Simulation summary

Within PBEsol, Fe4Co (Fmmm) (+1% biaxial strain in the (001) plane) is found to have a spin polarization near the Fermi level of 4.69 %, a maximum site-projected spin moment of 2.503 μ_B, an elastic strain energy of 2.420 meV atom⁻¹ and an average in-plane stress (σ_xx + σ_yy)/2 (tensile > 0) of 3.374 GPa.

Within PBEsol, a (001) film of MgFe2O3 (about 13 Å thick, with Mn for the outermost Fe) is found to have a spin polarization near the Fermi level of -55.48 %.

Within PBE, a HfZrCrN3(110) slab (I4mm) (6.7 Å film) (remark: doubtful) is found to have a spin polarization near the Fermi level of 25.44 %.

FePt2Ni (P4/mmm) (+2% biaxial strain in the (110) plane) was studied in PBEsol, where its spin polarization near the Fermi level equals -52.95 %, its maximum site-projected spin moment equals 3.225 μ_B, its elastic strain energy equals 13.37 meV atom⁻¹ and its average in-plane stress (σ_xx + σ_yy)/2 (tensile > 0) equals 8.617 GPa.